First-principles data

Q: What does hybrid DFT (HSE06) give for a missing Hf atom next to Ti incorporated on the Hf sublattice (Va_Hf–Ti_Hf) in Hf1 O2 (Pca2_1) (remark: Ti_Hf–v_Hf(+2) can rearrange into a lower defect; the host may rearrange around Ti_Hf–v_Hf(+2); Ti_Hf–v_Hf can rearrange into a lower defect; the host may rearrange around Ti_Hf(+2); v_Hf(0) can rearrange into a lower defect; the host may rearrange around v_Hf(0); v_Hf can rearrange into a lower defect)?
A: The binding energy Eb (Fermi level at the host's own trapped hole's level, energy released on pairing) is 0.62 eV.

Q: What does hybrid DFT (HSE06) give for Mg on Al's site next to a vacancy of Al in α-Al2O3 (R-3c) (remark: Mg_Al–v_Al can rearrange into a lower defect; v_Al can rearrange into a lower defect)?
A: The binding energy Eb (Mg_Al (q = -1) + Va_Al (q = 0) → (Mg_Al–Va_Al) (q = -1), energy released on pairing) is 0.23 eV, the binding energy Eb (Mg_Al (q = -1) + Va_Al (q = -1) → (Mg_Al–Va_Al) (q = -2), energy released on pairing) is -0.06 eV and the binding energy Eb (Mg_Al (q = -1) + Va_Al (q = -2) → (Mg_Al–Va_Al) (q = -3), energy released on pairing) is -0.29 eV.

Q: What does hybrid DFT (HSE06) give for a missing Ga atom next to Zn incorporated on the Ga sublattice (Va_Ga–Zn_Ga) in zinc-blende GaSb (remark: the host may rearrange around Zn_Ga–v_Ga(0))?
A: The binding energy Eb (Zn_Ga (q = -1) + Va_Ga (q = -1) + 2 h⁺ → (Zn_Ga–Va_Ga) (q = 0), energy released on pairing) is 0.33 eV.

Task: estimate the hybrid DFT (HSE06) result for Ge incorporated on the Al sublattice next to C incorporated on the N sublattice (Ge_Al–C_N) in w-AlN.
Answer: binding energy Eb (C_N (q = 0) + Ge_Al (q = +1) → (C_N–Ge_Al) (q = +1), energy released on pairing) 0.65 eV, binding energy Eb (C_N (q = -1) + Ge_Al (q = +1) → (C_N–Ge_Al) (q = 0), energy released on pairing) 1.44 eV and binding energy Eb (C_N (q = -1) + Ge_Al (q = -1) → (C_N–Ge_Al) (q = -2), energy released on pairing) 0.16 eV

Q: What does PBE0 give for a missing B atom next to C incorporated on the N sublattice (Va_B–C_N) in h-BN (P6_3/mmc) (remark: C_N–v_B can rearrange into a lower defect; v_B can rearrange into a lower defect)?
A: The binding energy Eb (C_N (q = 0) + Va_B (q = -1) → (C_N–Va_B) (q = -1), energy released on pairing) is 1.48 eV and the binding energy Eb (C_N (q = -1) + Va_B (q = -1) → (C_N–Va_B) (q = -2), energy released on pairing) is 0.38 eV.

Q: What does DFT (r2SCAN) give for Mn at an interstitial site next to substitutional Ga (Mn_i–Ga_Si) in Si-I?
A: The binding energy Eb (Ga_Si (q = -1) + Mn_i (q = +2) → (Ga_Si–Mn_i) (q = +1), energy released on pairing) is 1.06 eV and the binding energy Eb (Ga_Si (q = -1) + Mn_i (q = +1) → (Ga_Si–Mn_i) (q = 0), energy released on pairing) is 0.62 eV.

Q: What does hybrid DFT (HSE06) give for O at an interstitial site next to Sb incorporated on the Si sublattice (O_i–Sb_Si) in zinc-blende Si0.5Ge0.5 (chemically ordered alloy)?
A: The binding energy Eb (Sb_Si (q = +1) + O_i (q = 0) → (Sb_Si–O_i) (q = +1), energy released on pairing) is -0.06 eV and the binding energy Eb (Sb_Si (q = +1) + O_i (q = 0) + 2 e⁻ → (Sb_Si–O_i) (q = -1), energy released on pairing) is 0.09 eV.

Q: What does hybrid DFT (HSE06) give for C on O's site next to In on Ga's site in β-Ga2O3 (C2/m)?
A: The binding energy Eb (C_O (q = +3) + In_Ga (q = 0) → (C_O–In_Ga) (q = +3), energy released on pairing) is -0.09 eV, the binding energy Eb (C_O (q = 0) + In_Ga (q = 0) → (C_O–In_Ga) (q = 0), energy released on pairing) is -0.18 eV, the binding energy Eb (C_O (q = -1) + In_Ga (q = 0) → (C_O–In_Ga) (q = -1), energy released on pairing) is -0.23 eV and the binding energy Eb (C_O (q = -2) + In_Ga (q = 0) → (C_O–In_Ga) (q = -2), energy released on pairing) is -0.04 eV.

Task: estimate the hybrid DFT (HSE06) result for Zn incorporated on the In sublattice next to Si incorporated on the In sublattice (Zn_In–Si_In) in zinc-blende InP.
Answer: binding energy Eb (Si_In (q = +1) + Zn_In (q = -1) → (Si_In–Zn_In) (q = 0), energy released on pairing) 0.28 eV

Task: estimate the hybrid DFT (HSE06) result for Al incorporated on the Si sublattice next to Al incorporated on the Si sublattice (Al_Si–Al_Si) in Hf1 O4 Si1 (I4_1/amd).
Answer: binding energy Eb (Al_Si (q = 0) + Al_Si (q = 0) → (Al_Si–Al_Si) (q = 0), energy released on pairing) 0.85 eV and binding energy Eb (Al_Si (q = -1) + Al_Si (q = -1) → (Al_Si–Al_Si) (q = -2), energy released on pairing) -0.25 eV

Q: What does hybrid DFT (HSE06) give for Sc on Mg's site next to a vacancy of O in MgO (Fm-3m)?
A: The binding energy Eb (Sc_Mg (q = +1) + Va_O (q = +2) → (Sc_Mg–Va_O) (q = +3), energy released on pairing) is -1.28 eV, the binding energy Eb (Sc_Mg (q = +1) + Va_O (q = +1) → (Sc_Mg–Va_O) (q = +2), energy released on pairing) is -0.63 eV, the binding energy Eb (Sc_Mg (q = +1) + Va_O (q = 0) → (Sc_Mg–Va_O) (q = +1), energy released on pairing) is -0.01 eV and the binding energy Eb (Sc_Mg (q = 0) + Va_O (q = 0) → (Sc_Mg–Va_O) (q = 0), energy released on pairing) is 0.54 eV.

Q: What does hybrid DFT (HSE06) give for Sn incorporated on the Ga sublattice next to S incorporated on the N sublattice (Sn_Ga–S_N) in wurtzite GaN?
A: The binding energy Eb (S_N (q = +1) + Sn_Ga (q = +1) → (S_N–Sn_Ga) (q = +2), energy released on pairing) is -0.90 eV and the binding energy Eb (S_N (q = +1) + Sn_Ga (q = +1) + e⁻ → (S_N–Sn_Ga) (q = +1), energy released on pairing) is -0.75 eV.

Q: What does hybrid DFT (HSE06) give for vanadium incorporated on the Si sublattice next to Al incorporated on the Si sublattice in 4H-SiC?
A: The binding energy Eb (Al_Si (q = -1) + V_Si (q = +1) → (Al_Si–V_Si) (q = 0), energy released on pairing) is 0.61 eV, the binding energy Eb (Al_Si (q = -1) + V_Si (q = 0) → (Al_Si–V_Si) (q = -1), energy released on pairing) is 0.14 eV and the binding energy Eb (Al_Si (q = -1) + V_Si (q = -1) → (Al_Si–V_Si) (q = -2), energy released on pairing) is -0.47 eV.

Task: estimate the hybrid DFT (HSE06) result for a missing In atom next to Sn incorporated on the Ga sublattice (Va_In–Sn_Ga) in Ga1 In1 O4 Zn1 (P2/m) (chemically ordered alloy) (remark: Sn_Ga–v_In(0) can rearrange into a lower defect; Sn_Ga–v_In can rearrange into a lower defect; the host may rearrange around v_In(0)).
Answer: binding energy Eb (neutral defects, energy released on pairing) 1.92 eV

Q: What does hybrid DFT (HSE06) give for a copper divacancy (Va_Cu–Va_Cu) in cuprite Cu2O (remark: the host may rearrange around v_Cu(0))?
A: The binding energy Eb (Va_Cu (q = 0) + Va_Cu (q = 0) → (Va_Cu–Va_Cu) (q = 0), energy released on pairing) is 0.19 eV.

Task: estimate the hybrid DFT (HSE06) result for H at an interstitial site next to N incorporated on the O sublattice (H_i–N_O) in argutite (GeO2).
Answer: binding energy Eb (Fermi level in the middle of the gap, energy released on pairing) 1.57 eV, binding energy Eb (Fermi level at the conduction band minimum, energy released on pairing) 1.93 eV and binding energy Eb (neutral defects, energy released on pairing) 3.44 eV

Task: estimate the hybrid DFT (HSE06) result for C incorporated on the As sublattice next to C incorporated on the As sublattice (C_As–C_As) in zinc-blende AlAs.
Answer: binding energy Eb (Fermi level at the valence band maximum, energy released on pairing) -0.62 eV, binding energy Eb (Fermi level in the middle of the gap, energy released on pairing) -0.62 eV, binding energy Eb (Fermi level at the conduction band minimum, energy released on pairing) -0.62 eV and binding energy Eb (neutral defects, energy released on pairing) -0.62 eV

Q: What does hybrid DFT (HSE06) give for a missing Ga atom next to B incorporated on the Ga sublattice (Va_Ga–B_Ga) in zinc-blende GaAs (F-43m) (remark: B_Ga–v_Ga can rearrange into a lower defect; v_Ga can rearrange into a lower defect)?
A: The binding energy Eb (Fermi level at the valence band maximum, energy released on pairing) is 0.09 eV, the binding energy Eb (Fermi level in the middle of the gap, energy released on pairing) is 0.09 eV, the binding energy Eb (Fermi level at the conduction band minimum, energy released on pairing) is 0.02 eV and the binding energy Eb (neutral defects, energy released on pairing) is 0.09 eV.

Q: What does hybrid DFT (HSE06) give for F on O's site next to Zr on La's site in hexagonal La2O3 (P-3m1)?
A: The binding energy Eb (F_O (q = +1) + Zr_La (q = +1) → (F_O–Zr_La) (q = +2), energy released on pairing) is 0.05 eV and the binding energy Eb (F_O (q = +1) + Zr_La (q = -1) → (F_O–Zr_La) (q = 0), energy released on pairing) is 0.34 eV.

Q: What does hybrid DFT (HSE06) give for F at an interstitial site next to B incorporated on the Si sublattice (F_i–B_Si) in quartz (SiO2) (P3_221) (remark: B_Si–F_i can rearrange into a lower defect; F_i can rearrange into a lower defect)?
A: The binding energy Eb (Fermi level in the middle of the gap, energy released on pairing) is -1.20 eV.

Task: estimate the hybrid DFT (HSE06) result for substitutional P next to substitutional O (P_C–O_C) in diamond (C).
Answer: binding energy Eb (Fermi level at the valence band maximum, energy released on pairing) -0.65 eV, binding energy Eb (Fermi level in the middle of the gap, energy released on pairing) 1.65 eV, binding energy Eb (Fermi level at the conduction band minimum, energy released on pairing) 5.16 eV and binding energy Eb (neutral defects, energy released on pairing) 3.79 eV

Task: estimate the DFT (r2SCAN) result for W incorporated on the Hf sublattice next to Sr incorporated on the Hf sublattice (W_Hf–Sr_Hf) in ordered Hf0.5Zr0.5O2 (Pc) (chemically ordered alloy) (remark: some electrons of Sr_Hf–W_Hf(-5) may be the host's own; Sr_Hf–W_Hf(-5) may not be converged; some electrons of W_Hf(-3) may be the host's own).
Answer: binding energy Eb (Sr_Hf (q = -2) + W_Hf (q = -3) → (Sr_Hf–W_Hf) (q = -5), energy released on pairing) -0.41 eV

Task: estimate the hybrid DFT (HSE06) result for a native O interstitial next to Sn incorporated on the In sublattice (O_i–Sn_In) in cubic In2O3.
Answer: binding energy Eb (Sn_In (q = +1) + O_i (q = 0) → (Sn_In–O_i) (q = +1), energy released on pairing) 0.07 eV and binding energy Eb (Sn_In (q = +1) + O_i (q = -2) → (Sn_In–O_i) (q = -1), energy released on pairing) 0.88 eV

Q: What does hybrid DFT (HSE06) give for O at an interstitial site next to O at an interstitial site (O_i–O_i) in β-Si3N4 (P6_3/m) (remark: O_i–O_i can rearrange into a lower defect)?
A: The binding energy Eb (Fermi level at the valence band maximum, energy released on pairing) is 1.11 eV and the binding energy Eb (neutral defects, energy released on pairing) is 1.26 eV.

Task: estimate the DFT (r2SCAN) result for Re on Mo's site next to interstitial H in 2H-MoS2 (P63/mmc) (remark: the donor level of Re_Mo is probably too deep).
Answer: binding energy Eb (Re_Mo (q = +1) + H_i (q = +1) → (Re_Mo–H_i) (q = +2), energy released on pairing) -0.48 eV and binding energy Eb (Re_Mo (q = 0) + H_i (q = 0) → (Re_Mo–H_i) (q = 0), energy released on pairing) 0.78 eV

Q: What does hybrid DFT (HSE06) give for Mg incorporated on the Zn sublattice next to Mg incorporated on the Zn sublattice (Mg_Zn–Mg_Zn) in zincite (ZnO)?
A: The binding energy Eb (Mg_Zn (q = 0) + Mg_Zn (q = 0) → (Mg_Zn–Mg_Zn) (q = 0), energy released on pairing) is -0.01 eV.

Q: What does DFT (r2SCAN) give for Zn incorporated on the Ga sublattice next to O incorporated on the P sublattice (Zn_Ga–O_P) in cubic GaP?
A: The binding energy Eb (O_P (q = +1) + Zn_Ga (q = -1) → (O_P–Zn_Ga) (q = 0), energy released on pairing) is 0.86 eV and the binding energy Eb (O_P (q = -1) + Zn_Ga (q = -1) → (O_P–Zn_Ga) (q = -2), energy released on pairing) is -0.18 eV.

Q: What does hybrid DFT (HSE06) give for F on O's site next to a vacancy of Sn in rutile SnO2 (P42/mnm) (remark: the host may rearrange around F_O–v_Sn(0); F_O–v_Sn can rearrange into a lower defect; v_Sn(0) can rearrange into a lower defect; the host may rearrange around v_Sn(0); v_Sn can rearrange into a lower defect)?
A: The binding energy Eb (neutral defects, energy released on pairing) is 2.78 eV.

Q: What does DFT (r2SCAN) give for Nb incorporated on the Zr sublattice next to Ge incorporated on the Zr sublattice (Nb_Zr–Ge_Zr) in monoclinic ZrO2?
A: The binding energy Eb (Ge_Zr (q = +1) + Nb_Zr (q = +1) → (Ge_Zr–Nb_Zr) (q = +2), energy released on pairing) is -0.08 eV, the binding energy Eb (Ge_Zr (q = 0) + Nb_Zr (q = +1) → (Ge_Zr–Nb_Zr) (q = +1), energy released on pairing) is 0.23 eV, the binding energy Eb (Ge_Zr (q = -2) + Nb_Zr (q = +1) → (Ge_Zr–Nb_Zr) (q = -1), energy released on pairing) is 0.50 eV, the binding energy Eb (Ge_Zr (q = -2) + Nb_Zr (q = 0) → (Ge_Zr–Nb_Zr) (q = -2), energy released on pairing) is 0.13 eV and the binding energy Eb (Ge_Zr (q = -2) + Nb_Zr (q = -1) → (Ge_Zr–Nb_Zr) (q = -3), energy released on pairing) is -0.17 eV.

Task: estimate the hybrid DFT (HSE06) result for substitutional Ga next to substitutional Bi (Ga_Ge–Bi_Ge) in diamond-cubic Ge (Fd-3m).
Answer: binding energy Eb (Fermi level at the valence band maximum, energy released on pairing) 0.44 eV, binding energy Eb (Fermi level in the middle of the gap, energy released on pairing) 0.44 eV, binding energy Eb (Fermi level at the conduction band minimum, energy released on pairing) 0.44 eV and binding energy Eb (neutral defects, energy released on pairing) 1.18 eV

Q: What does PBE0 give for Si incorporated on the Y sublattice next to Si incorporated on the Y sublattice (Si_Y–Si_Y) in bixbyite Y2O3 (remark: the host may rearrange around Si_Y–Si_Y(0))?
A: The binding energy Eb (Si_Y (q = -1) + Si_Y (q = +1) → (Si_Y–Si_Y) (q = 0), energy released on pairing) is 1.09 eV.

Task: estimate the PBE0 result for Sr incorporated on the La sublattice next to Mg incorporated on the Al sublattice (Sr_La–Mg_Al) in rhombohedral LaAlO3 (remark: a level of Mg_Al–Sr_La may be missing).
Answer: binding energy Eb (Mg_Al (q = 0) + Sr_La (q = 0) → (Mg_Al–Sr_La) (q = 0), energy released on pairing) 0.49 eV